Computed values

According to r²SCAN+rVV10, monoclinic CaThBr6 [C2/m] has a hole mass (along [10−1]) of 1.7 m_e, a hole mass (along [101]) of 4.0 m_e and a hole mass (along b) of 6.1 m_e. At the DFT-HSE06 level, TaNbO4 [C2/m] shows a computed band gap of 0.93 eV. At the DFT-r2SCAN level, hexagonal TaMoSi [P-62m] shows an elastic constant (C11) of 417 GPa, an elastic constant (C12) of 166 GPa, an elastic constant (C13) of 169 GPa, an elastic constant (C33) of 360 GPa and an elastic constant (C44) of 155 GPa. According to PBEsol+D3(BJ), rhombohedral MgBe2Zn2Se5 [R3m] has a computed band gap of 2.04 eV. According to DFT-HSE06, the (V_Ca + V_F) complex in alpha-calcium difluoride (remark: the host may rearrange around v_Ca–v_F(+2); a lower state of v_Ca–v_F(+2) may be missing; the host may rearrange around v_Ca(+1); a lower state of v_Ca(+1) may be missing) has a binding energy (positive if they attract) (v_Ca(+1) + v_F(+1) → v_Ca–v_F(+2)) of -0.01 eV. At the PET-OMAD-S (machine-learned potential) level, orthorhombic BaPb3Se4 [Cmmm] shows a formation energy of -0.89 eV per atom. At the r²SCAN+rVV10 level, monoclinic YIn2BiSeS3 [Pm] shows an electron effective mass of 0.26 electron masses. At the r²SCAN+rVV10 level, monoclinic CeSeSI2 [C2/m] shows a field gradient Vzz (I) of -12.1 ×10²¹ V/m², a field gradient's asymmetry (I) of 0.80, a quadrupole coupling size (I) of 201 MHz and a highest NQR line (I) of 54.9 MHz. According to DFT-r2SCAN, the rhombohedral Y4Rh9Ge5 (10-11) surface [R-3m] (outermost layer a half-occupied layer of Y, subsurface Rh, Y and Ge) has a work function of 3.56 eV. At the DFT-HSE06 level, orthorhombic Rb2CuCl4 (rubidium tetrachlorocuprate(II)) [Cmce] shows a computed least direct gap of 3.05 eV. At the DFT-r2SCAN level, Co2Al3Si [Fd-3m] (remark: metallic, and in good metals electrons carry most of the heat) shows a bulk over shear modulus of 1.54, a longitudinal sound speed of 7.81 km/s, a transverse sound speed of 4.61 km/s, a mean sound speed of 5.10 km/s, a Debye temperature of 655 K and a minimum lattice thermal conductivity of 1.8 W/(m K). According to r²SCAN shifted to the HSE06 gap, SrCuAs [P63/mmc] has a refractive index at 589 nm (across c) of 4.63 and a refractive index at 589 nm (along c) of 3.80.